DFT results

Co2PdTe3 [P21/m] | r2SCAN+rVV10 | average volume per atom: 22.4 A^3/atom
ErCoGe [Pnma] | DFT (r2SCAN) | DOS at E_F: 0.39 per eV per atom
ZnSbF5 [Cc] | DFT (r2SCAN) | conduction-band density-of-states effective mass: 1.4 mₑ | N_c at 300 K: 4e+19 per cm³ | energy of the next conduction band above the lowest one: 0.92 eV | hole effective mass: 3.0 mₑ | density of states effective mass of holes: 4.1 mₑ | N_v at 300 K: 2.1e+20 per cm³
C24H18Cl4Mn2N12 [P-1] | hybrid DFT (HSE06) | calculated E_g: 2.46 eV
CaGaSn [P3m1] | DFT (r2SCAN) | average atomic basin volume of calcium from Bader analysis: 15.5 Å3 | average atomic basin volume of gallium from Bader analysis: 26.9 Å3 | average atomic basin volume of tin from Bader analysis: 35.9 Å3
Al(111)/monolayer GaS junction | r2SCAN+rVV10 with HSE06 band edges (remark: this method failed a lab check: a barrier's change between two contacts, against spectra) | n-type SBH: 0.626 eV | p-type SBH: 2.648 eV
KPb2Cl5 [P21/c] | r2SCAN+rVV10 | averaged K self-IFC: 26 N/m | averaged Pb self-IFC: 62 N/m | averaged Cl self-IFC: 45 N/m
Ga2GeO5 [C2/m] | DFT (r2SCAN) | calculated E_g: 3.44 eV
Ca2LaPaBi4 [P2/m] | r2SCAN+rVV10 | minimum protactinium–bismuth bond distance d_min: 3.11 angstrom | minimum calcium–bismuth bond distance d_min: 3.20 angstrom | minimum lanthanum–bismuth bond distance d_min: 3.26 angstrom
SrZr4(AsO4)6 [R-3], O vacancy, site 18f at 0.01 0.18 0.09, in the growth that favours it most | r2SCAN with HSE06 band edges (remark: further charges may be stable) | formation energy at the VBM for charge state +2: -3.81 eV | formation energy at the VBM for charge state +1: -0.57 eV | formation energy at the VBM for charge state 0: 1.37 eV
chekhovichite (Bi2Te2O5(TeO3)2), Cl on the O site (ClO), 4e site, x = 0.06, y = 0.65, z = 0.34, in the growth limit that most favours the defect | r2SCAN with HSE06 band edges (remark: further charges may be stable) | formation energy at the VBM for charge state +1: -1.00 eV
NaPtAlO4 [Imma] | DFT (r2SCAN) | energy above the ground-state hull: 0.0 meV/atom | cohesion energy: 5.00 eV/atom | crystal density: 6.60 g cm⁻³ | DFT+SOC formation energy: -1.908 eV/atom
amorphous Si0.69La0.25Sr0.06OxNy (N/(N+O) = 0.34) | a learned potential | density (d): 3.883 g cm⁻³ | total atom concentration: 71.760 atoms/nm³ | coordination number averaged over all cations: 4.953
As2Se2S [R3m] | HSE06 + SOC | intrinsic carrier density at 600 K: 6.5e+15 per cm³ | intrinsic carrier density at 900 K: 3.5e+17 per cm³
Hf2TiN3 [I4/mmm] | DFT (r2SCAN) | volume-normalized absorption cross section of a small nanosphere in water (400–700 nm): 50 μm²/μm³ | volume-normalized absorption cross section of a small nanosphere in water (700–1350 nm): 1.3 μm²/μm³
HfAu3Al [Pm-3m] | DFT (r2SCAN) | DOS at E_F: 0.45 per eV per atom
Y2NiRh3 [R-3m] | DFT (r2SCAN) | Y-4d N(E_F) per eV per Y atom: 0.45 | Ni-3d N(E_F) per eV per Ni atom: 0.81 | Rh-4d N(E_F) per eV per Rh atom: 0.58
ErBi2O4Cl [P4/mmm] | DFT (r2SCAN) | ω_LO,max: 558 cm⁻¹
Mg5ZnN4 [Pmmn] | r2SCAN shifted to the HSE06 gap | calculated offset of the absorption onset above the band gap: 0.20 eV | threshold energy for direct absorption of 10 per micrometer: 3.38 eV | direct contribution to the absorption coefficient at 589 nm: 0.00 per μm | limiting efficiency of a 0.5-micrometre-thick solar cell based on the direct absorption spectrum: 16.0 %
Cs2InVBr6 [Fm-3m] | r2SCAN+U+rVV10 | maximum spin moment within an atomic sphere: 1.91 Bohr magnetons
Na6Mn3Si2O10 [P1] | r2SCAN+U | net magnetization after relaxing the spin orientations: 0.04 T | net magnetisation per magnetic atom with non-collinear spins allowed: 0.30 Bohr magnetons
(100)-oriented Ir2NiO6 surface [P42/mnm], 6.6-Å-thick slab | PBEsol+DMFT | long-time d-shell moment in the paramagnet (maximum over sites): 1.563 Bohr magnetons | highest instantaneous on-site magnetic moment of the d electrons: 1.753 Bohr magnetons
HfPdAgZn [F-43m] | hybrid DFT (HSE06) | lowest q = 0 optical phonon frequency ν_opt (minus sign if imaginary): 92.94 cm⁻¹
BaBiAlSe4 [P21/m] | r2SCAN+rVV10 | hole effective mass along the b axis: 0.38 mₑ | hole effective mass at 2 degrees from the direction perpendicular to the ab plane: 2.1 mₑ | effective mass of holes at 2° to the a-axis: 4.1 mₑ